Computed values

- cubic Sr3GeO5 (space group P-43m): rVV10 unit-cell volume 154.8 Å³, number of formula units Z 1
- calcite LuBO3 (space group R-3c): WC unit-cell volume (hexagonal axes, Z = 6) 336.0 Å³
- orthorhombic SbSBr (space group Pnma): AM05 (remark: it relaxed far from the starting structure) unit-cell volume (Z = 4) 357.6 Å³
- monoclinic PbSi5Ge3C3 (space group Cm): PET-MAD-S 1.6 (machine-learned potential) unit-cell volume 399.3 Å³, number of atoms in the cell 24
- monoclinic Ga3InSbAs3 (space group Pm): PET-OMat-S (machine-learned potential) unit-cell volume 214.8 Å³, number of formula units Z 1
- cubic Zr-Pt-Zn compound ZrPt2Zn (space group Fm-3m): DFT-r2SCAN unit-cell volume (Z = 4) 265.0 Å³
- 4H-SnSe2: HSE06+D3 unit-cell volume (Z = 2) 161.1 Å³, volume per atom 26.85 Å³
- tetragonal Ti-Pd-Ag compound Ti2PdAg (space group P4/mmm): DFT-r2SCAN unit-cell volume (4 atoms) 64.15 Å³
- orthorhombic Hg2MgSSe2 (space group Immm): DFT-PBEsol unit-cell volume 257.4 Å³, number of atoms in the cell 12, volume per atom 21.45 Å³
- rhombohedral GaInSeTe2 (space group R3m): rVV10 unit-cell volume (hexagonal axes, Z = 3) 427.2 Å³, volume per atom 28.48 Å³
- monoclinic SnIn2GeS4 (space group P2/m): MACE-MPA-0 (machine-learned potential) unit-cell volume 183.7 Å³, number of formula units Z 1
- orthorhombic Ni-Pt-Al compound Ni2PtAl3 (space group Cmmm): DFT-HSE06 unit-cell volume (Z = 2) 152.4 Å³, volume per atom 12.70 Å³
- chalcopyrite AlAgTe2: DFT (LDA) unit-cell volume 463.4 Å³, number of formula units Z 4
- Ca3LaCr2Ti2O12 (space group Pm): r2SCAN+U unit-cell volume (Z = 1) 223.8 Å³, volume per atom 11.19 Å³
- hexagonal InRbPH (space group P6_3mc): DFT-r2SCAN unit-cell volume (8 atoms) 199.5 Å³
- tetragonal cesium copper oxide (Cs2CuO2) (space group I4/mmm): DFT-HSE06 unit-cell volume (Z = 2) 269.0 Å³